Crystal & Symmetry & System & Theory & Remark & Result \\
\hline
K2Mg2AsP & P4mm & Li on Mg's site & r2SCAN+rVV10 with HSE06 band edges & further charges may be stable & zero phonon line (electron capture at charge 0) 2.02 eV \\
Sr2ZnGa3 & Cm & - & r²SCAN & - & elastic constant (C11) 91.1 GPa; elastic constant (C12) 25.9 GPa; elastic constant (C13) 15.6 GPa; elastic constant (C22) 102 GPa; elastic constant (C23) 27.8 GPa; elastic constant (C33) 90.1 GPa \\
Sc₂GeO₅ & C2/c & 600 K & r²SCAN & - & cubic forces at classical thermal displacements percent of harmonic 21; four phonon percent of heat carrying phonons scattering 6; tunnelling percent of conductivity 22 \\
CsWOBr4 & C2 & - & HSE & - & computed band gap 1.77 eV \\